At the r2SCAN level, LaN$_4$Sr [No. 5] shows a density of electronic states g(E) within roughly 0.2 eV on either side of the Fermi level of 0.503 states/eV per atom, a direction-averaged Drude plasma frequency of 4.701 eV and a direction-averaged ρλ of 11.93 10⁻¹⁶ Ω m². At the r2SCAN level, CsLiMnS2 [I-4m2] shows a spacing between the uppermost valence band and the next one of like spin of 0.55 eV. At the HSE06+D3(BJ) level, S$_8$SnTaTiV [No. 10] shows a net spin moment of 0.17 μB per atom. According to r²SCAN+rVV10, AlBiCdTe [No. 160] (absolute temperature 300 K) has a grain-interior phonon thermal conductivity parallel to a at 100 nm grain size of 3.4 W/mK, a lattice thermal conductivity along the b axis within a single 100 nm grain of 3.4 W/mK and a grain-interior phonon thermal conductivity parallel to c at 100 nm grain size of 2.5 W/mK. According to r2SCAN, Cu$_4$Ga$_3$Mg$_2$ [No. 64] has an unscreened plasma energy of the conduction electrons of 6.04 eV, a smallest principal Drude plasma energy ħω_p of 5.24 eV, a lowest volume plasmon energy E$_p$ of 13.62 eV, a plasmonic quality factor −ε$_1$/ε$_2$ at 633 nm of 0.85, a fraction of incident sunlight absorbed by an opaque specimen of 25 % and a visible light transmittance of a 10 nm film of 22 %. At the r²SCAN+rVV10 level, the hexagonal NbN (10$\bar{1}$1)/As$_2$S$_3$ (010) interface shows a shortest nearest-neighbor distance across the interface of 2.42 Å and an interface dipole potential step ΔV of -2.24 eV. According to HSE06, GdLa$_2$O$_7$Sb [No. 74] has a computed direct gap E$_g$^dir of 4.54 eV and a computed band-gap energy (incl. SOC) of 4.36 eV. According to r²SCAN+rVV10, CdCs$_2$LiSb$_2$ [No. 72] has a Sb local moment of 0.10 Bohr magnetons.